compound & space group & method & result \\
\hline
TiRh2Al3 & P4/mmm & r2SCAN & unit cell volume (Z = 1) 85.14 Å³; volume per atom 14.19 Å³ \\
AgB₃S₅ & #1 & r2SCANh & unit cell volume (Z = 1) 171.5 Å³ \\